Simulation summary

PET-OMat-S+D3(BJ) (machine-learned potential) predicts that a 2D sheet of WSSe (space group R3m, #160) (1 monolayer) has a cleavage energy Ecl of 0.55 J m-2.
rVV10 predicts that a sheet of TaMo3Se8 (space group Cm) (1 layer) has a cleavage energy Ecl of 0.49 J m-2.
optB88-vdW predicts that a 2D sheet of ordered WS0.5Se1.5 (space group C2/m, #12) (2L) has a cleavage energy Ecl of 0.42 J m-2.
PBE+D3(BJ) predicts that a 2D sheet of TiS2 (space group P-3m1, #164) (1 monolayer) has a cleavage energy Ecl of 0.53 J m-2.
PBE+D3(BJ) predicts that a sheet of 1T-HfS2 (space group P-3m1) (3 layers) has a cleavage energy Ecl of 0.42 J m-2.
rev-vdW-DF2 predicts that a sheet of Fe2PCl (space group P4mm) (4 layers) has a cleavage energy Ecl of 0.44 J m-2.
rVV10 predicts that a 2D sheet of SnCdSSe (space group R3m, #160) (3L) has a cleavage energy Ecl of 0.40 J m-2.
DFT (LDA) gives a 2D sheet of graphite (C) (space group P63/mmc, #194) (3L) (remark: doubtful: differences from other cells or methods may come from unequal k-meshes, smearings or other settings) a cleavage energy Ecl of 0.17 J m-2.
rVV10 predicts that a 2D sheet of AgNO2 (space group Imm2, #44) (3L) has a cleavage energy Ecl of 0.59 J m-2.
optB88-vdW predicts that a 2D sheet of TaSe2 (space group P63/mmc, #194) (5L) has a cleavage energy Ecl of 0.42 J m-2.
PBE+D3(BJ) predicts that a 2D sheet of 1T-TiSe2 (3L) has a cleavage energy Ecl of 0.60 J m-2.
rev-vdW-DF2 predicts that a 2D sheet of alpha-PbO (space group P4/nmm, #129) (2L) has a cleavage energy Ecl of 0.29 J m-2.
r²SCAN+D3(BJ) predicts that a 2D sheet of B4N3P (space group R-3m, #166) (1 monolayer) has a cleavage energy Ecl of 0.29 J m-2.
DFT (LDA) gives a 2D sheet of ordered In0.75Ga0.25Te0.5Se0.5 (space group Cm, #8) (1 monolayer) a cleavage energy Ecl of 0.20 J m-2.
PBE+D3(BJ) gives a 2D sheet of GaAlO3 (space group R3m, #160) (3L) a cleavage energy Ecl of 1.07 J m-2.
PBE+D3(BJ) predicts that a 2D sheet of LiBiCl4 (space group C2/m, #12) (1 monolayer) has a cleavage energy Ecl of 0.18 J m-2.